Calculated properties

[r2SCAN+U] Mn4O5(OH)3 [P1]: cell volume V = 127.9 Å³, number of atoms in the cell = 15
[optB88-vdW] YScInN3 [Imm2]: volume of the unit cell = 157.9 Å³, number of formula units Z = 2